With r2SCAN, we obtain for Nb4CP2 (space group P-62m) an imaginary dielectric function ε2 (interband only) at 0.5 eV of 82, an imaginary dielectric function ε2 (interband only) at 0.75 eV of 57, an imaginary dielectric function ε2 (interband only) at 1 eV of 35, an imaginary dielectric function ε2 (interband only) at 1.25 eV of 29, an imaginary dielectric function ε2 (interband only) at 1.5 eV of 27 and an imaginary dielectric function ε2 (interband only) at 2 eV of 25. Calculations on B3 O6 Pr1 (space group C2/c, monoclinic) with r2SCAN yield a C44 of 95.3 GPa, a C55 of 97.5 GPa, a C66 of 56.6 GPa, a C15 of 42.9 GPa, a C25 of 32.1 GPa and a C35 of 39.2 GPa. With r2SCAN+rVV10, we obtain for B12 Ge2 Zn1 (space group Pnma, orthorhombic) a V/N of 9.5 Å³ per atom. With PBEsol, we obtain for Au3 P1 S4 (space group Pmn21, orthorhombic) (remark: doubtful: it relaxed to a cell whose proportions differ from the given one's by over 8%) a formation energy of -0.01 eV per atom. With r2SCAN, we obtain for B1 Ga1 Mg2 O5 (space group Pbam, orthorhombic) (remark: without LO-TO splitting) a highest phonon wavenumber at q = 0 (without LO–TO splitting) of 1377 cm⁻¹. With r2SCAN, we obtain for Tm4Os7Ge6 (space group Im-3m) a formation energy of -0.50 eV per atom. With r2SCAN, we obtain for Heusler YPd2Sn an Y 4d PDOS at EF (states/eV/Y atom) of 0.53, a Pd 4d PDOS at EF (states/eV/Pd atom) of 0.28, a Sn 5s PDOS at EF (states/eV/Sn atom) of 0.033 and a Sn 5p PDOS at EF (states/eV/Sn atom) of 0.56. Calculations on As4 Au2 La2 Tb1 (space group P4/nmm, tetragonal) with r2SCAN yield a calculated density of 8.76 g cm⁻³, an energy relative to competing phases of 102 meV atom⁻¹ and a Fermi-level density of states of 0.16 per eV per atom. With r2SCAN, we obtain for Al2 Sc4 Y1 (space group R-3m, rhombohedral) a wavelength of the dip in reflectivity of 690 nm and a dip reflectance of 49 %. Calculations on Fe1 Mn2 Rh1 (space group I-4m2, tetragonal) with r2SCAN yield a mean imaginary dielectric constant ε₂ due to interband transitions at wavelengths of 800 to 2500 nm of 36. With r2SCAN+rVV10, we obtain for Cl5 Cs2 I1 Tc1 (space group I4mm, tetragonal) a hole effective mass in the ab plane of 1.7 m_0 and a c-axis hole effective mass of 6.3 m_0. Calculations on N1 Sc1 Ti1 (space group P3m1, trigonal) with PBEsol yield a min. optical phonon freq. at Γ (imag. as negative) of 228.7 cm⁻¹.